Mg2Pt2H (#64) was studied in DFT (PBEsol), where its total magnetic moment per atom equals 0.00 μ_B/atom.

rock-salt yttrium nitride (#225) was studied in r²SCANh, where its enthalpy of formation equals -1.97 eV atom⁻¹. As measured, YN (Fm-3m) has a formation enthalpy of -71.5 kcal/mol (fcc, 298 K).

Ba2NiZrS5 (#36) was studied in r²SCAN+rVV10, where its average atomic basin volume of barium from Bader analysis equals 25.4 Å³, its average atomic basin volume of nickel from Bader analysis equals 12.5 Å³, its average atomic basin volume of zirconium from Bader analysis equals 12.9 Å³ and its average atomic basin volume of sulfur from Bader analysis equals 28.7 Å³.

Y2RuPtC (#123) was studied in DFT (r2SCAN), where its mean atomic volume equals 18.5 Å³ per atom.

C6H18F4O2P2Si (#14) was studied in r²SCAN+rVV10, where its electron effective mass in a direction tilted 9 degrees from the c axis equals 0.58 m0, its electron effective mass along the b axis equals 0.60 m0 and its effective electron mass at 9° to the a* axis equals 0.78 m0.

Within DFT (r2SCAN), Sc5Co2Sb (#140) is found to have an average Bader charge of Sc of 1.35 e, an average Bader charge of Co of -2.21 e and an average Bader charge of Sb of -2.33 e.

La10Ge4N3 (#139) was studied in DFT (r2SCAN), where its shear modulus G equals 35.5 GPa, its Young's modulus (Y) equals 90.8 GPa, its ν equals 0.28, its density ρ equals 6.40 g/cm^3, its bulk modulus of elasticity equals 69.2 GPa and its universal elastic anisotropy index equals 0.42.

Ti4Zn5Al2 (#10) was studied in DFT (r2SCAN), where its minimum zinc–aluminum bond distance d_min equals 2.53 angstrom, its NN Zn–Zn separation equals 2.57 angstrom and its NN Ti–Ti separation equals 2.72 angstrom.

Within r²SCAN+SOC, KCdBr2Cl (P21/m) is found to have a valence-band spin splitting of 0.00 meV, a coefficient α of the SOC-induced valence-band spin splitting of 0.00 eV Å, a conduction-band spin splitting of 0.00 meV and a spin-splitting parameter α of the conduction band of 0.00 eV Å.

V2SiO4 (#227) was studied in r²SCAN+U, where its shear modulus G equals 109 GPa, its Young's modulus (Y) equals 278 GPa, its ν equals 0.27, its density ρ equals 4.61 g/cm^3, its bulk modulus of elasticity equals 204 GPa and its universal elastic anisotropy index equals 0.15.

Tantalum on the aluminum site (Ta_Al) in corundum (alumina) was studied in hybrid DFT (HSE06), where its trap level Et − Ev (2+/+) equals 4.37 eV, its trap depth Ec − Et (2+/+) equals 3.73 eV, its trap level Et − Ev (+/0) equals 5.48 eV, its trap depth Ec − Et (+/0) equals 2.61 eV, its trap level Et − Ev (0/−) equals 6.76 eV and its trap depth Ec − Et (0/−) equals 1.34 eV.

Within DFT (r2SCAN), CaCu5In (#166) is found to have a theoretical band gap of 0.00 eV.